Computed values

| Compound | Space group | Case | Method | Result |
|---|---|---|---|---|
| GaAl3AsSb3 | P3m1, trigonal | -1.2% uniaxial strain parallel to [0001] | PBEsol+D3(BJ) | lowest optical phonon frequency at Γ (imaginary shown as negative) 34.96 cm⁻¹ |
| YSi2TaSe8 | I-4m2, tetragonal | - | DFT-PBEsol | lowest optical phonon frequency at Γ (imaginary shown as negative) -52.19 cm⁻¹ |
| V5Ru | Cmmm, orthorhombic | - | hybrid DFT (HSE06) | lowest optical phonon frequency at Γ (imaginary shown as negative) 196.7 cm⁻¹ |
| CaCu2SiS4 | I-42m | +1.6% uniaxial strain along [100] | SevenNet-l3i5 (machine-learned potential) | lowest optical phonon frequency at Γ (imaginary shown as negative) 49.69 cm⁻¹ |
| Pd3Cu2Ge | Cmmm | - | DFT-PBEsol | lowest optical phonon frequency at Γ (imaginary shown as negative) 93.14 cm⁻¹ |
| 8H-ZnS | - | - | DFT (r2SCAN) | lowest optical phonon frequency at Γ (imaginary shown as negative) 34.00 cm⁻¹ |
| LaYH2I4 | C2/m, monoclinic | - | PET-OMat-S+D3(BJ) (machine-learned potential) | lowest optical phonon frequency at Γ (imaginary shown as negative) 17.99 cm⁻¹ |
| Sr3Ga2O6 | I4/mmm, tetragonal | - | DFT (LDA) | lowest optical phonon frequency at Γ (imaginary shown as negative) 86.59 cm⁻¹; ε_∞ (isotropic average) 4.152; static refractive index n(0) averaged over directions 2.038; refractive index difference n_e − n_o -0.082 |